Calculated properties

1. SnVTi₂ [#40]: r2SCAN+SOC volume of the unit cell (Z = 4) 270.4 Å³, volume per atom 16.90 Å³
2. Al₃Au₂ [#164]: DFT (LDA) conventional cell volume (5 atoms) 85.72 Å³, volume per atom 17.14 Å³
3. CoP₂ [#14]: optB88-vdW volume of the unit cell (Z = 4) 159.5 Å³, volume per atom 13.29 Å³
4. InMn₂CuS₄ [#121]: DFT-PBEsol unit cell volume (Z = 2) 319.9 Å³, volume per atom 19.99 Å³
5. Na2MgCdAs2 [P-4m2]: PBEsol+D3(BJ) cell volume V (6 atoms) 130.1 Å³, volume per atom 21.68 Å³
6. Zn₂PI [#122]: DFT (r2SCAN) unit-cell volume (Z = 4) 411.0 Å³, volume per atom 25.69 Å³
7. In2PAs [Pm]: DFT (r2SCAN) volume of the unit cell 325.1 Å³, number of formula units Z 3, volume per atom 27.09 Å³
8. HfTa3CN3 [Pm-3m]: DFT (LDA) volume of the conventional unit cell 84.48 Å³, number of atoms in the cell 8